First-principles data

Compound; Space group; System; Method; Energy of substitution [eV]
Y3Ir2AgIn3; P31m; Pd substituting for Ir, 1 in 6; DFT-PBEsol; -0.6